DFT results

Tl₂UI₄F₂ (C2/m, monoclinic) by DFT-HSE06 => theoretical energy band gap 3.16 eV
KTl₂ReCl₈ (P2/m, monoclinic) by DFT-HSE06 => theoretical energy band gap 0.00 eV